Calculated properties

formula & space group & functional & remark & result \\
\hline
V4Cr2Zn3C3 & C2/c & DFT (r2SCAN) & - & volume 11.8 Å³ per atom \\
Ca2Zn6Sn3 & P-62m & DFT (r2SCAN) & - & electrons per atom (filled shells, Zn 3d) 10; band centre from the Fermi level (filled shells, Zn 3d) -7.66 eV; electrons per atom (filled shells, Sn 5s) 1.7; band centre from the Fermi level (filled shells, Sn 5s) -7.85 eV; electrons per atom (filled shells, Sn 5p) 4.1; band centre from the Fermi level (filled shells, Sn 5p) -2.77 eV \\
Ca2CuZn6 & P-3m1 & DFT (r2SCAN) & metallic, and in good metals electrons carry most of the heat & electronic thermal conductivity by Wiedemann Franz at 300 K 27 W/(m K); bulk over shear modulus 3.77; longitudinal sound speed 3.93 km/s; transverse sound speed 1.74 km/s; mean sound speed 1.96 km/s; Debye temperature 224 K; minimum lattice thermal conductivity 0.60 W/(m K) \\
GdSeI & Pmmn & DFT (r2SCAN) & - & bulk modulus 14 GPa \\